crystal  space group  case  functional  E$_{vac}$ − E$_F$ [eV]
(110)-oriented HfZn surface  Pm$\bar{3}$m, #221  -  r2SCAN meta-GGA  4.29
(111)-oriented Y$_3$Ge$_2$ surface  P4/mbm, #127  -  r2SCAN meta-GGA  3.77
(110)-oriented V$_5$Ge surface  Cmmm, #65  a half layer of Ge termination above V  r2SCAN meta-GGA  4.44
(101)-oriented Hf$_4$SiP surface  P4/mcc, #124  10.1 Å film  BLYP  2.72
Mo5Al22  Fdd2  (100) surface, ending in Al over MoAl  r2SCAN meta-GGA  4.10
(101)-oriented TiRu$_5$Si$_4$ surface  P4/mmm, #123  8.6 Å film  r2SCAN+D3(BJ)-ATM  4.32
(111) Mn3AuN surface  Pm-3m, #221  outermost layer a half-occupied layer of N, subsurface Mn3Au  r2SCAN meta-GGA  4.60
(001)-oriented LiZn$_3$Ga surface  Cmcm, #63  -  r2SCAN meta-GGA  3.64
Hf2Co  I4/mcm  (310) surface  r2SCAN meta-GGA  3.80
(221)-oriented Ti$_6$AlSb surface  Pm$\bar{3}$, #200  -  r2SCAN meta-GGA  3.73
(001)-oriented DyCoC surface  P4$_2$/mmc, #131  a half layer of Dy termination above CoC  r2SCAN meta-GGA  1.95
(0001)-oriented PtPb surface  P6$_3$/mmc, #194  Pb termination above Pt  r2SCAN meta-GGA  3.76
SrAu$_2$Ga$_2$Sn  -  slab cut parallel to the (11$\bar{2}$0) plane, about 9 Å thick, with Cd for the outermost Au  HSE06 hybrid DFT  3.65
Cu2As  P4/nmm  (101) surface, ending in Cu over Cu and As  r2SCAN meta-GGA  4.58
Ag2NiCr3Se8  R-3m  (01-12) surface, ending in Ag over 2 Se  r2SCAN meta-GGA  4.91
(001)-oriented RaSc$_2$Os surface  P4/nmm, #129  -  r2SCAN meta-GGA  2.52
(100)-oriented Cs$_2$HgSn surface  I$\bar{4}$c2, #120  -  r2SCAN meta-GGA  1.67
(310) YMn4C4 surface  I4/m, #87  -  r2SCAN meta-GGA  4.14
(100)-oriented Y$_4$AsTe$_3$ surface  I4/mmm, #139  12.0 Å film  GGA-PBEsol  3.22
BaCaSb  P4/nmm  (001) surface, 17.6 Å film  DFT-LDA  0.59
(001)-oriented La$_3$Mg$_4$Zn$_4$ surface  Immm, #71  La termination above LaZn$_2$  r2SCAN meta-GGA  2.56
(001)-oriented ThAsTe surface  P4/nmm, #129  -  r2SCAN meta-GGA  4.44
(111)-oriented YBi$_{12}$O$_{20}$ surface  I23, #197  Bi$_3$O$_7$ termination above 3 O  r2SCAN meta-GGA  5.51
(10$\bar{1}$0)-oriented PtPd$_2$Au surface  R$\bar{3}$m, #166  8.0 Å film  optB88-vdW  5.53